Within r2SCAN, gadolinium zirconium oxide (Gd4Zr3O12) (space group P1) is found to have a Gd RMS displacement per axis at 0 K of 0.030 Å, a Zr RMS displacement per axis at 0 K of 0.033 Å and an O RMS displacement per axis at 0 K of 0.055 Å.
Within r2SCAN, Sr2NF (space group R-3m) is found to have a Sr RMS displacement per axis at 0 K of 0.041 Å, a N RMS displacement per axis at 0 K of 0.063 Å and a F RMS displacement per axis at 0 K of 0.076 Å.